DFT results

tetragonal ScCu3Sr4O8 [#128] was studied in DFT (r2SCAN), where its total magnetic moment per atom equals 0.00 μB per atom. rhombohedral Rh3Y2Ge [#166] was studied in DFT (r2SCAN), where its total magnetic moment per atom equals 0.00 μB per atom. Within DFT (r2SCAN), Li3Ta4S8 [P-3m1] is found to have a total magnetic moment per atom of 0.00 μB per atom. Within hybrid DFT (HSE06), LiAlO2 [P41212] is found to have a total magnetic moment per atom of 0.00 μB per atom. Within DFT (r2SCAN), tetragonal CrLa2O6 [#121] is found to have a total magnetic moment per atom of 0.00 μB per atom. Within r2SCAN+rVV10, orthorhombic Co2ZnF6 [#71] is found to have a total magnetic moment per atom of 0.00 μB per atom. Within DFT (r2SCAN), CsAgTe [Cmcm] is found to have a total magnetic moment per atom of 0.00 μB per atom. Within DFT-PBE, rhombohedral VGaO3 [#161] is found to have a total magnetic moment per atom of 0.40 μB per atom. tetragonal Ru2AmP2 [#139] was studied in DFT (r2SCAN), where its total magnetic moment per atom equals 1.35 μB per atom. rhombohedral sodium hexafluoroarsenate [#148] was studied in r2SCAN+rVV10, where its total magnetic moment per atom equals 0.00 μB per atom. Within DFT (r2SCAN), orthorhombic W2PbO7 [#42] is found to have a total magnetic moment per atom of 0.00 μB per atom. beta′-Cu4Ti was studied in DFT (r2SCAN), where its total magnetic moment per atom equals 0.00 μB per atom.